{"compound": "CaAg", "space_group": "Cmcm", "method": "GGA-PBE", "volume of the unit cell (8 atoms) [Å³]": 219.1, "volume per atom [Å³]": 27.39}
{"compound": "Zr₃Ni₅Te₆", "space_group": "P31m", "method": "r2SCAN+rVV10", "unit cell volume (14 atoms) [Å³]": 299.6, "volume per atom [Å³]": 21.40}
{"compound": "La2Sc4Ge3O2", "space_group": "I4/mmm", "method": "r²SCAN", "cell volume (22 atoms) [Å³]": 444.8}
{"compound": "Sn₈Ni₃La₄", "space_group": "Pmm2", "method": "r²SCAN", "unit-cell volume [Å³]": 373.4, "number of atoms in the cell": 15}
{"compound": "CuSbSe", "space_group": "Pmn2₁", "method": "r²SCAN", "volume of the unit cell (Z = 2) [Å³]": 128.3}
{"compound": "CSi₃", "space_group": "Pm", "method": "GGA-PBEsol", "cell volume V [Å³]": 176.0, "number of formula units Z": 3}
{"compound": "CdMgS₂", "space_group": "R3m", "method": "GGA-PBE", "unit cell volume (hexagonal axes) [Å³]": 298.8, "number of formula units Z": 3}
{"compound": "Al₂InLa₂Sb", "space_group": "Imm2", "method": "GGA-PBEsol", "conventional cell volume [Å³]": 313.8, "number of atoms in the cell": 12}
{"compound": "TiTa6Nb2", "space_group": "P-3m1", "method": "r²SCAN", "cell volume V (9 atoms) [Å³]": 161.2}
{"compound": "In₃Ni₂", "space_group": "P3̄m1", "method": "LDA", "cell volume V (5 atoms) [Å³]": 84.17, "volume per atom [Å³]": 16.83}
{"compound": "Al₂CuPt₂CoMo₂", "space_group": "P4̄m2", "method": "r²SCAN", "remark": "doubtful: a missing or small moment may come from starting with too little spin, or none", "unit cell volume (8 atoms) [Å³]": 113.9}
{"compound": "HgZn₂Au₆Pt₃", "space_group": "Cmm2", "method": "HSE06", "unit cell volume [Å³]": 399.2, "number of formula units Z": 2}
{"compound": "InY₅N₆", "space_group": "C2/m", "method": "PET-OMat-S (machine-learned potential)", "conventional cell volume (Z = 2) [Å³]": 347.5}
{"compound": "rhombohedral divanadium trioxide", "method": "r²SCAN", "unit-cell volume (hexagonal axes) [Å³]": 301.7, "number of atoms in the cell": 30}
{"compound": "delafossite CuYO₂", "space_group": "R3̄m", "method": "GGA-PBEsol", "cell volume (hexagonal axes) [Å³]": 180.8, "number of atoms in the cell": 12}
{"compound": "KB4N4", "space_group": "R-3m", "method": "r2SCAN+rVV10", "unit cell volume (hexagonal axes, 54 atoms) [Å³]": 967.1}
{"compound": "OsTaGe", "space_group": "Pnma", "method": "r²SCAN", "volume of the unit cell [Å³]": 185.9, "number of formula units Z": 4}
{"compound": "WTiS₂Se₂", "space_group": "P3̄m1", "method": "LDA", "unit cell volume [Å³]": 224.9, "number of formula units Z": 2, "volume per atom [Å³]": 18.74}
{"compound": "SnLiRbCl₆", "space_group": "P312", "method": "GGA-PBEsol", "unit cell volume [Å³]": 265.8, "number of atoms in the cell": 9, "volume per atom [Å³]": 29.54}
{"compound": "TiV2Co", "space_group": "Immm", "method": "GGA-PBEsol", "volume of the unit cell (Z = 2) [Å³]": 102.4}
{"compound": "BaSrCa2Cu", "space_group": "P4/mmm", "method": "PBEsol+D3(BJ)", "cell volume V (Z = 1) [Å³]": 189.3}
{"compound": "NiKS₂", "space_group": "C2/c", "method": "AM05", "cell volume [Å³]": 355.2, "number of formula units Z": 4}
{"compound": "Zn₂CdS₂Se", "space_group": "Imm2", "method": "PET-OMat-S (machine-learned potential)", "unit cell volume (Z = 2) [Å³]": 277.1}
{"compound": "WTiSe2Te2", "space_group": "P-6m2", "method": "PBE+D3(BJ)", "unit cell volume [Å³]": 133.7, "number of formula units Z": 1}
{"compound": "WVO₅", "space_group": "Pmn2₁", "method": "GGA-PBEsol", "volume of the conventional unit cell (14 atoms) [Å³]": 176.3}
{"compound": "Ga₃AlTeSe₂S", "space_group": "Pm", "method": "PET-MAD-S 1.6+D3(BJ) (machine-learned potential)", "unit-cell volume (8 atoms) [Å³]": 204.3}
{"compound": "Pd₅Se₄", "space_group": "I4/m", "method": "r²SCAN", "unit cell volume [Å³]": 335.7, "number of formula units Z": 2}
{"compound": "ThRbF₅", "space_group": "Cmcm", "method": "r²SCAN", "volume of the conventional unit cell (Z = 4) [Å³]": 468.7}
{"compound": "C₁₂H₁₀I₂ZnN₂O₄", "space_group": "P1̄", "method": "r2SCAN+D3(BJ)", "cell volume [Å³]": 373.5, "number of atoms in the cell": 31}
{"compound": "anatase titanium(IV) oxide", "method": "GGA-PBE", "unit cell volume [Å³]": 140.3, "number of atoms in the cell": 12}
{"compound": "Al₃IrY₃Ge₂", "space_group": "P6̄2m", "method": "r²SCAN", "cell volume (9 atoms) [Å³]": 177.1}
{"compound": "MgCd2Sb2", "space_group": "P-3m1", "method": "r2SCAN+rVV10", "volume of the unit cell (5 atoms) [Å³]": 131.5}